Calculated properties

1. Al<sub>2</sub>SrTeO<sub>6</sub> (C2/c): r²SCAN Sr-site V<sub>zz</sub> 4.82 ×10²¹ V/m², asymmetry parameter of the electric field gradient at Sr 0.93, absolute value of the nuclear quadrupole coupling constant of strontium 35.5 MHz, Sr NQR frequency ν<sub>NQR</sub> (highest line) 5.48 MHz, Al-site V<sub>zz</sub> 1.90 ×10²¹ V/m², asymmetry parameter of the electric field gradient at Al 0.59
2. Cm<sub>2</sub>SeCl<sub>4</sub> (C2/c): r2SCAN+rVV10 shifted to the HSE06 gap direct optical absorption onset E<sub>onset</sub> at 1 μm⁻¹ 4.27 eV, calculated absorption onset energy minus bandgap 0.10 eV, direct optical absorption onset E<sub>onset</sub> at 10 μm⁻¹ 4.41 eV, optical absorption coefficient for vertical transitions at a wavelength of 589 nm 0.00 per μm, photovoltaic efficiency limit of a 0.5 μm film from direct optical transitions 0.0 %
3. ZrFe6Ga6 (Immm): r²SCAN largest atom-resolved magnetic moment 2.56 μ_B, magnetization 0.897 T, absolute value of the spin polarization at E<sub>F</sub> 42 %, energy change from FM to the most stable non-FM ordering 25 meV per magnetic atom
4. ordered Ba<sub>0.25</sub>Sr<sub>0.75</sub>TiO<sub>3</sub> (P4/mmm): r2SCAN+rVV10 density 5.41 g/cm³, signed distance to the hull of all other phases (positive above) 3 meV/atom, E<sub>coh</sub> 6.61 eV/atom
5. Sn<sub>2</sub>In<sub>6</sub>Ag<sub>3</sub>Au<sub>5</sub> (Pmm2), neutral Sn-on-In antisite (site 1 of 4), 32-atom supercell, referenced to the pure elements: HSE (remark: doubtful: it includes the strain energy of another functional's geometry) formation energy E<sub>f</sub> 0.10 eV
6. chalcopyrite GaAgTe<sub>2</sub>, Te-on-Ga antisite: r2SCAN+rVV10 with HSE06 band edges no-phonon line energy for hole trapping by the defect in charge state -1 0.65 eV, relaxation energy for hole capture in charge state -1 0.21 eV, luminescence peak if a centre of charge -1 captures a hole radiatively 0.44 eV, emission bandwidth at 300 K for hole capture by a center of charge -1 0.25 eV
7. GaTi gate on a-Al<sub>2</sub>O<sub>3</sub>: r²SCAN (remark: a learned potential made the glass) metal work function after separation from the dielectric 3.866 eV, unrelaxed work of separation 1.505 J/m²
8. InMnTiHf (P4mm): r²SCAN bare Drude plasma energy 3.67 eV, smallest principal Drude plasma energy ħω_p 1.55 eV, first (lowest) plasmon energy 14.59 eV, total solar absorptance of an opaque surface 45 %, fraction of daylight transmitted by a 10-nm-thick film 23 %, width of the hyperbolic region 0.17 eV
9. Ga<sub>2</sub>Cu<sub>2</sub>Se<sub>7</sub>Cl<sub>8</sub> (C2/c): r2SCAN+rVV10 mean Bader atomic volume of copper 14.2 Å³, mean Bader atomic volume of gallium 10.8 Å³, mean Bader atomic volume of selenium 28.4 Å³, mean Bader atomic volume of chlorine 31.7 Å³
10. V3Ru4Cu (R-3m): r²SCAN volume-normalized absorption cross section of a small nanosphere in water (400–700 nm) 6.4 μm²/μm³, volume-normalized absorption cross section of a small nanosphere in water (700–1350 nm) 2.0 μm²/μm³
11. PbCe2Cl2 (P-3m1): r2SCAN+rVV10 electron effective mass m* 3.60 m_0
12. C9H7BN10 (P-1): HSE calculated E<sub>gap</sub> 3.51 eV
13. Ba2SrPd4Sn3 (P-4m2): r²SCAN volume 25.9 Å3/atom
14. NiCrTi<sub>2</sub> (P4/mmm): r²SCAN magnetic ordering (Curie) temperature 557 K, T<sub>ord</sub> (mean field) 806 K, θ<sub>CW</sub> 806 K, magnon bandwidth 450 meV
15. moskvinite-(Y) (YNa<sub>2</sub>KSi<sub>6</sub>O<sub>15</sub>), N substituting for O, Wyck. 8h, x/a = 0, y/b = 0.12, z/c = 0.41: r2SCAN with HSE06 band edges (remark: further charges may be stable) ZPL (e⁻ capture at q = 0) 3.86 eV, structural relaxation energy after a defect of charge 0 captures an electron 1.46 eV, average vibrational quantum for electron capture by a centre of charge 0 87 meV, lower limit on the Huang–Rhys factor for electron capture by a center of charge 0 16.8, classical barrier for nonradiative electron capture in the 0 charge state 0.99 eV, E<sub>em</sub> (radiative e⁻ capture, initial charge 0) 2.40 eV
16. Sb<sub>2</sub>Te<sub>3</sub> (Pnma), temperature: 600, bands: hse06, carriers: electrons, doping: 19: phonons at Γ and the response to a field (r2SCAN+rVV10) AMSET input static dielectric constant ε<sub>0</sub> 64.1, effective polar-optical-phonon (POP) energy 14 meV
17. Ag<sub>5</sub>LaBa<sub>2</sub>Se<sub>6</sub> (C2/m): r2SCAN+rVV10 Ba-site V<sub>zz</sub> -2.76 ×10²¹ V/m², asymmetry parameter of the electric field gradient at Ba 0.87, absolute value of the nuclear quadrupole coupling constant of barium 15.7 MHz, Ba NQR frequency ν<sub>NQR</sub> (highest line) 8.81 MHz, La-site V<sub>zz</sub> 3.33 ×10²¹ V/m², asymmetry parameter of the electric field gradient at La 0.83
18. ZrSnO4 (Cmmm), at 300 K: r²SCAN cubic-to-harmonic force ratio in percent at classical thermal displacements 13, four-phonon percentage of the total scattering rate of heat-carrying phonons 4, 100 × κ<sub>C</sub>/(κ<sub>P</sub> + κ<sub>C</sub>) 1
19. film of ZrRh<sub>3</sub> (100) on LiAlGe (100): r2SCAN+rVV10 shortest interfacial contact distance 2.41 angstrom, interfacial dipole 0.775 eV
20. bixbyite In<sub>2</sub>O<sub>3</sub> (Ia-3), F-Hf pair (F<sub>O</sub>–Hf<sub>In</sub>): PBE0 pairing energy (positive means attraction) for (F<sub>O</sub>-Hf<sub>In</sub>)<sup>2+</sup> formed from F<sub>O</sub><sup>+</sup> + Hf<sub>In</sub><sup>+</sup> -0.49 eV
21. TlAlF6 (R-3): r2SCAN+rVV10 elastic shear modulus 31 GPa, Young's modulus E 75 GPa
22. CsAlThS4 (P21/m): r2SCAN+rVV10 calculated E<sub>g</sub>^dir (with SOC) 2.93 eV
23. ZrAgRbSeS<sub>2</sub> (P2<sub>1</sub>/m): r2SCAN+rVV10 E_above_hull 0.0 meV/atom, E<sub>coh</sub> 4.51 eV/atom, density 4.75 g/cm³
24. CaIrSi2P (I4mm): GGA-PBEsol calculated E<sub>gap</sub> 0.00 eV